{"formula": "tetragonal Co2 Zn1 Zr2", "sg": "P4/mbm, no. 127", "xc": "r²SCAN+rVV10", "unit-cell volume (Z = 2) [Å³]": 160.0}
{"formula": "trigonal Ir1 La1 Sr2", "sg": "P3m1, no. 156", "xc": "DFT (r2SCAN)", "unit cell volume [Å³]": 164.1, "number of atoms in the cell": 4, "volume per atom [Å³]": 41.03}
{"formula": "tetragonal Cl6 Cs1 Rb1 S1", "sg": "I-4m2, no. 119", "xc": "WC", "unit cell volume (Z = 2) [Å³]": 497.4, "volume per atom [Å³]": 27.63}
{"formula": "CsBaI3", "sg": "Pm-3m", "xc": "DFT (PBE)", "cell volume (Z = 1) [Å³]": 308.5}